Simulation summary

r2SCAN gives the (110) LiZnPO$_{4}$·H$_{2}$O surface in No. 33 (terminated by H over O, half a plane of Li$_{2}$H$_{4}$, O, O, H and ZnPO$_{2}$) a H surface-atom displacement along the outward normal, referenced to the slab center of -1.38 Å.
r2SCAN+rVV10 gives the (001) La$_{4}$GeAsSe$_{2}$ surface in No. 10 (terminated by half a plane of AsSe over 2 La) an As surface-atom displacement along the outward normal, referenced to the slab center of -0.26 Å and a Se surface-atom displacement along the outward normal, referenced to the slab center of -0.21 Å.
r2SCAN predicts that the (100) KNOF$_{2}$ surface in No. 62 (terminated by N over O) has a N surface-atom displacement along the outward normal, referenced to the slab center of -0.08 Å.
r2SCAN gives the (100) surface of beta-TaON in P21/c (ending in O over Ta) an O surface-atom displacement along the outward normal, referenced to the slab center of -0.05 Å.
r2SCAN predicts that the (130) Ca$_{2}$BiVO$_{6}$ surface in No. 36 (terminated by CaO over O) has a Ca surface-atom displacement along the outward normal, referenced to the slab center of -0.32 Å and an O surface-atom displacement along the outward normal, referenced to the slab center of -0.19 Å.
r2SCAN predicts that tetragonal ErCo2B2(101) surface in I4/mmm (top layer B, then Co) has a B surface-atom displacement along the outward normal, referenced to the slab center of -0.14 Å.
r2SCAN predicts that the (10-11) surface of D019 MoRh3 in P63/mmc (ending in 2 Rh over MoRh) has a Rh surface-atom displacement along the outward normal, referenced to the slab center of -0.12 Å.
r2SCAN gives the (110) surface of LiTa3O8 in C2/c (ending in O over O) an O surface-atom displacement along the outward normal, referenced to the slab center of 0.08 Å.
r2SCAN predicts that the (10-10) ScOsGe surface in No. 189 (terminated by Sc over Ge) has a Sc surface-atom displacement along the outward normal, referenced to the slab center of -0.12 Å.
r2SCAN predicts that orthorhombic CeAu4Si2(001) surface in Cmmm (top layer half a plane of CeAu2, then Au2Si2) has a Ce surface-atom displacement along the outward normal, referenced to the slab center of -0.10 Å and an Au surface-atom displacement along the outward normal, referenced to the slab center of 0.01 Å.
r2SCAN predicts that the (110) Zr$_{2}$CN surface in No. 123 (terminated by Zr$_{2}$CN over Zr$_{2}$CN) has a Zr surface-atom displacement along the outward normal, referenced to the slab center of -0.11 Å, a C surface-atom displacement along the outward normal, referenced to the slab center of 0.04 Å and a N surface-atom displacement along the outward normal, referenced to the slab center of -0.07 Å.
r2SCAN+rVV10 gives the (0001) ScSb$_{3}$Te$_{6}$ surface in No. 166 (terminated by Te over 3 Te) a Te surface-atom displacement along the outward normal, referenced to the slab center of 0.00 Å.
r2SCAN predicts that the (103) surface of GdCo2Si2 in I4/mmm (ending in Co over Si) has a Co surface-atom displacement along the outward normal, referenced to the slab center of -0.18 Å.
r2SCAN gives the (10-11) kagome CoSn surface (terminated by half a plane of Co over Sn) a Co surface-atom displacement along the outward normal, referenced to the slab center of -0.21 Å.
r2SCAN+rVV10 gives the (013) surface of In2SiF6 in Fmmm (ending in In over F, F and SiF2) an In surface-atom displacement along the outward normal, referenced to the slab center of -0.12 Å.
r2SCAN gives the (001) surface of LiIrB in Fddd (ending in half a plane of Li over Ir) a Li surface-atom displacement along the outward normal, referenced to the slab center of -0.32 Å.
r2SCAN gives the (100) Sr$_{3}$Hg$_{2}$ surface in No. 127 (terminated by half a plane of Sr over Hg) a Sr surface-atom displacement along the outward normal, referenced to the slab center of 0.03 Å.
r2SCAN gives the (0001) D019 Ti$_{3}$In surface (terminated by Ti$_{3}$In over Ti$_{3}$In) a Ti surface-atom displacement along the outward normal, referenced to the slab center of -0.11 Å and an In surface-atom displacement along the outward normal, referenced to the slab center of 0.16 Å.
r2SCAN+rVV10 predicts that the (10-13) GeAsTe$_{3}$ surface in No. 162 (terminated by Te over Te, half a plane of Ge, Te, As, Te and Te) has a Te surface-atom displacement along the outward normal, referenced to the slab center of -0.07 Å.
r2SCAN gives the (010) indium gallium zinc oxide surface in No. 63 (terminated by half a plane of In$_{2}$O$_{4}$ over ZnGa) an In surface-atom displacement along the outward normal, referenced to the slab center of -0.89 Å.
r2SCAN predicts that the (112) Tb$_{3}$Pd$_{7}$P$_{4}$ surface in No. 12 (terminated by PdP over P) has a Pd surface-atom displacement along the outward normal, referenced to the slab center of -0.22 Å and a P surface-atom displacement along the outward normal, referenced to the slab center of -0.09 Å.
r2SCAN predicts that the (0001) surface of HfCo6Ge6 in P6/mmm (ending in half a plane of Ge over Ge) has a Ge surface-atom displacement along the outward normal, referenced to the slab center of -0.18 Å.
r2SCAN gives the (100) surface of NbO2 in P21/c (ending in O over Nb) an O surface-atom displacement along the outward normal, referenced to the slab center of -0.11 Å.
r2SCAN predicts that the (011) CaAu$_{2}$ surface in No. 74 (terminated by Au over CaAu) has an Au surface-atom displacement along the outward normal, referenced to the slab center of -0.29 Å.
r2SCAN predicts that the (001) surface of Zr5N2 in C2/c (ending in Zr over Zr and N) has a Zr surface-atom displacement along the outward normal, referenced to the slab center of -0.47 Å.
r2SCAN+rVV10 predicts that the (11-20) C$_{12}$H$_{24}$INaO$_{6}$ surface in No. 148 (terminated by half a plane of H$_{6}$C$_{2}$ over C) has a C surface-atom displacement along the outward normal, referenced to the slab center of 0.53 Å.
r2SCAN+rVV10 predicts that the (010) silver dicyanamide surface in No. 62 (terminated by AgC$_{2}$N$_{3}$ over AgC$_{2}$N$_{3}$) has an Ag surface-atom displacement along the outward normal, referenced to the slab center of -0.11 Å and a C surface-atom displacement along the outward normal, referenced to the slab center of -0.05 Å.
r2SCAN gives the (001) B-type gadolinium pyrosilicate surface (terminated by O over O and O) an O surface-atom displacement along the outward normal, referenced to the slab center of -0.42 Å.
r2SCAN+rVV10 predicts that the (100) CdSb$_{2}$ surface in No. 33 (terminated by CdSb over 2 Sb) has a Sb surface-atom displacement along the outward normal, referenced to the slab center of 0.24 Å and a Cd surface-atom displacement along the outward normal, referenced to the slab center of -0.53 Å.
r2SCAN gives the (001) Sc$_{2}$RuAg$_{3}$ surface in No. 123 (terminated by half a plane of Ag over Ag and Sc) an Ag surface-atom displacement along the outward normal, referenced to the slab center of -0.30 Å.
r2SCAN+U predicts that the (100) surface of CaTi2O4 in Cmcm (ending in CaTi2O4 over CaTi2O4) has a Ti surface-atom displacement along the outward normal, referenced to the slab center of -0.21 Å and a Ca surface-atom displacement along the outward normal, referenced to the slab center of 0.02 Å.
r2SCAN predicts that the (111) CrMnIr$_{2}$ surface in No. 123 (terminated by CrMnIr$_{2}$ over CrMnIr$_{2}$) has a Mn surface-atom displacement along the outward normal, referenced to the slab center of 0.02 Å, a Cr surface-atom displacement along the outward normal, referenced to the slab center of 0.03 Å and an Ir surface-atom displacement along the outward normal, referenced to the slab center of -0.08 Å.